compound & symmetry & functional & crystallographic density D_x [g/cm^3] \\
\hline
SbAs3TeS5 & P21 & r2SCAN+D4 & 3.97 \\